DFT results

SnAg2Se3 [Cmc2_1] was studied in r²SCAN+rVV10, where its effective mass of electrons along the crystallographic c axis equals 0.043 m₀, its electron effective mass m_e* along the b direction equals 0.060 m₀ and its electron effective mass along [100] equals 0.084 m₀.
Within r²SCAN+U, NiCdPbF6 [P-31c] is found to have an electron mass m* in the basal (ab) plane of 0.63 m₀ and an effective mass of electrons along the crystallographic c axis of 0.76 m₀.
Within r²SCAN+U, CoCuRb2Cl6 [C2/m] is found to have an effective mass of electrons along the crystallographic c axis of 1.4 m₀, an electron effective mass m_e* along the b direction of 1.7 m₀ and a m_e* (⊥ bc) of 7.2 m₀.
thortveitite-type In2Ge2O7 [C2/m] was studied in r²SCAN, where its effective electron mass at 3° to the a* axis equals 0.26 m₀, its electron effective mass m_e* along the b direction equals 0.28 m₀ and its electron effective mass at 3° from the c axis equals 0.29 m₀.
InCaRbCl6 [P-31c] was studied in r²SCAN+rVV10, where its electron mass m* in the basal (ab) plane equals 0.96 m₀ and its effective mass of electrons along the crystallographic c axis equals 1.5 m₀.
Within r²SCAN+rVV10, C12H7F4I2NO [P-1] is found to have an electron effective mass at 18° from [1−10] of 1.8 m₀, an electron effective mass at 10° from [01−1] of 3.9 m₀ and an electron effective mass at 11° from [111] of 7.2 m₀.
Within r²SCAN+rVV10, SnYTlBr6 [P-31c] is found to have an electron mass m* in the basal (ab) plane of 1.9 m₀ and an effective mass of electrons along the crystallographic c axis of 1.5 m₀.
Within r²SCAN, EuCaP2O7 [P-1] is found to have an electron effective mass at 22° from [01−1] of 0.51 m₀, an electron effective mass at 19° from the c axis of 0.55 m₀ and an effective electron mass at 18° to the a* axis of 0.60 m₀.
Within r²SCAN, Mo2KSbO8 [P-1] is found to have an electron effective mass at 6° from the a axis of 3.0 m₀ and an electron effective mass at 8° from the normal to the ab plane of 6.4 m₀.
Within r²SCAN, OsLa2O5 [I4/m] is found to have an electron mass m* in the basal (ab) plane of 21 m₀ and an effective mass of electrons along the crystallographic c axis of 0.36 m₀.
C13H15NOS2 [P21] was studied in r²SCAN+rVV10, where its electron effective mass m_e* along the b direction equals 14 m₀.
Cu2RbI3 [Pnma] was studied in r²SCAN+rVV10, where its effective mass of electrons along the crystallographic c axis equals 0.27 m₀, its electron effective mass along [100] equals 0.29 m₀ and its electron effective mass m_e* along the b direction equals 0.34 m₀.
Within r²SCAN+U, RbNiSbF6 [P3] is found to have an electron mass m* in the basal (ab) plane of 7.3 m₀ and an effective mass of electrons along the crystallographic c axis of 9.0 m₀.
Ba2PdBr6 [P21/c] was studied in r²SCAN+rVV10, where its electron effective mass at 17° from the normal to the ab plane equals 4.7 m₀, its electron effective mass at 17° from the a axis equals 18 m₀ and its electron effective mass m_e* along the b direction equals 31 m₀.
Ti2Lu2O7 [P2_1] was studied in r²SCAN, where its electron effective mass along [100] equals 2.7 m₀ and its electron effective mass m_e* along the b direction equals 6.1 m₀.
Pd2FrS3 [R-3m] was studied in r²SCAN+rVV10, where its electron mass m* in the basal (ab) plane equals 0.40 m₀ and its effective mass of electrons along the crystallographic c axis equals 1.4 m₀.